[r²SCAN+U] FeTi2O5 (C2/c): electric field gradient Vzz at Fe = 16.7 ×10²¹ V/m², iron electric field gradient (EFG) asymmetry parameter = 0.36, electric field gradient Vzz at Ti = -1.57 ×10²¹ V/m², titanium electric field gradient (EFG) asymmetry parameter = 0.81, modulus of the titanium nuclear quadrupole coupling e²Qq/h = 9.37 MHz, frequency of the uppermost Ti NQR line = 1.87 MHz
[r2SCAN meta-GGA] triclinic MoNb6Ti2 (P-1): Ti 3d partial density of states at the Fermi level per eV per Ti atom = 1.59, Nb 4d partial density of states at the Fermi level per eV per Nb atom = 0.94, Mo 4d partial density of states at the Fermi level per eV per Mo atom = 0.67
[r²SCAN with HSE06 band edges] orthorhombic Zr2CaTeO8 (Cmmm), Sb dopant on a Te site (Sb_Te) (remark: further charges may be stable): full width at half maximum of the emission band at 300 K for electron capture at charge 0 = 0.70 eV
[r2SCAN meta-GGA] orthorhombic Al2GaMg8 (Immm) (remark: metallic, and in good metals electrons carry most of the heat): bulk/shear modulus ratio = 2.25, longitudinal wave velocity = 5.72 km/s, shear sound velocity = 3.02 km/s, average sound speed v_avg = 3.38 km/s, TD = 365 K, glass limit of κ_lat = 0.86 W/m-K
[HSE06 hybrid DFT] AgCu6In (P-6m2), Pd substituting for Cu (site 1 of 2), 1 in 18 (remark: doubtful: it includes the strain energy of another functional's geometry): ΔE_sub = -0.77 eV
[r²SCAN with spin–orbit coupling] Co3Ru (I4/mmm): spin-only magnetisation = 1.75 T
[HSE06 hybrid DFT] orthorhombic LiRb2BrF6 (Pmmn): calculated energy gap = 5.04 eV
[r²SCAN+rVV10] tetragonal NbBaAs (P4/nmm): plasma frequency = 2.33 eV, root-mean-square Fermi velocity = 4.78 ×10⁵ m/s, ρ0λ product = 47.6 ×10⁻¹⁶ Ω m², lowest Drude plasma frequency = 1.04 eV, maximum plasma frequency = 2.75 eV, ρ0λ along the best axis = 35.2 ×10⁻¹⁶ Ω m²
[r2SCAN meta-GGA] orthorhombic PdYb3 (Pnma): Yb 5d partial density of states at the Fermi level per eV per Yb atom = 0.40, Yb 4f partial density of states at the Fermi level per eV per Yb atom = 0.66, Pd 4d partial density of states at the Fermi level per eV per Pd atom = 0.098
[r2SCAN meta-GGA] rhombohedral indium(III) fluoride (InF3) (R-3c), at 300 K: lattice thermal conductivity = 4.9 W/m-K, lattice thermal conductivity without isotope scattering = 5.0 W/m-K, κph with boundary scattering for 100 nm grains = 4.0 W/m-K, lattice contribution to the thermal diffusivity = 2.1 mm²/s, constant-volume volumetric heat capacity ρc_v = 2.39 MJ/(m³ K), heat-capacity-weighted anharmonic phonon linewidth as a percentage of frequency = 3.9
[r2SCAN meta-GGA] tetragonal V2YbGdO8 (I-4m2): net magnetic moment μ = 0.00 Bohr magnetons per atom
[HSE06 hybrid DFT] monoclinic MnTlBr6 (C2/m): maximum absolute local magnetic moment on Mn (atomic-sphere integration) = 3.97 μ_B
[r²SCAN with spin–orbit coupling] monoclinic CdC5ONH5Cl2 (C2/c): magnitude of the valence-band spin splitting = 0.00 meV, VB spin-splitting coefficient α = 0.00 eV Å, spin splitting ΔCB = 0.00 meV, conduction band spin splitting parameter αc = 0.00 eV Å
[r2SCAN meta-GGA] monoclinic La3ONS2 (C2/m), at 300 K: phonon frequency below which 50% of the heat is carried = 51 1/cm, phonon frequency below which 90% of the heat is carried = 113 1/cm
[r2SCAN meta-GGA] tetragonal Pd12MgSc3 (P4/mmm): Sc 3d partial density of states at the Fermi level per eV per Sc atom = 0.41, Pd 4d partial density of states at the Fermi level per eV per Pd atom = 0.64
[r²SCAN with spin–orbit coupling] orthorhombic DySI (Pmmn), p-type transport: S at carrier concentration 1e+18 cm⁻³ and T = 600 K = 667 μV K⁻¹, S at carrier concentration 1e+19 cm⁻³ and T = 600 K = 469 μV K⁻¹, S at carrier concentration 1e+20 cm⁻³ and T = 600 K = 276 μV K⁻¹, S at carrier concentration 1e+21 cm⁻³ and T = 600 K = 104 μV K⁻¹
[r²SCAN+U] Co2PaUO8 (I-4m2): electron band mass = 3.70 m₀
[r²SCAN and r²SCAN+rVV10] orthorhombic AgTaO7Se2 (Cmcm): highest polar longitudinal optical phonon frequency = 883 1/cm
[r2SCAN meta-GGA] tetragonal Al2NiIr2MnZr2 (P-4m2): formation energy = -0.74 eV per atom
[r²SCAN shifted to the HSE06 gap] monoclinic Li2Cr2O7·2H2O (Cc): refractive index (589 nm, 47° from c) = 1.84, refractive index n along [010] at λ = 589 nm = 1.89, n(589 nm) at 37° from the a axis = 1.94
[r2SCAN meta-GGA] rhombohedral GaNi3Mg2 (R-3m): formation energy = -0.33 eV per atom
[r2SCAN meta-GGA] tetragonal Pd12CrTe3 (P4/mmm): absolute value of the spin moment μS at the Cr site (SOC included) = 3.52 μ_B
[r2SCAN meta-GGA] monoclinic Ir3V2MgSb3 (Cc): 3d orbital population per V atom (occupied states) = 3.8, occupied V 3d band center relative to the valence band maximum = -1.82 eV, 5d orbital population per Ir atom (occupied states) = 8.2, occupied Ir 5d band center relative to the valence band maximum = -3.20 eV, 5s orbital population per Sb atom (occupied states) = 1.6, occupied Sb 5s band center relative to the valence band maximum = -10.26 eV
[MACE-MPA-0 (machine-learned potential)] orthorhombic In2Eu (Imma), on the lattice of EuCd2 (remark: doubtful: it relaxed to a cell whose proportions differ from the given one's by over 8%): bulk modulus B = 40 GPa